1. BaPtZn₂ in R3m, no. 160: r2SCAN Re(ε) at 633 nm -8.7, imaginary relative permittivity (2nk) at 633 nm 12
2. Li2TeO4 in P4122, at 300 K: r2SCAN lattice thermal conductivity (κ_l) along [100] 4.2 W/(m K), lattice thermal conductivity κ_l in the b direction 4.2 W/(m K), lattice thermal conductivity along the c axis 4.0 W/(m K)
3. CuRuTeO₆ in C2/c, no. 15, at 300 K: r2SCAN lattice thermal conductivity (κ_l) along [100] 6.3 W/(m K), lattice thermal conductivity κ_l in the b direction 6.5 W/(m K), lattice thermal conductivity along the c axis 3.4 W/(m K)
4. BaLa₅S₈ in I4̄, no. 82: LDA electronic DOS in a window of about ±0.4 eV centered on the Fermi energy 0.637 states/eV per atom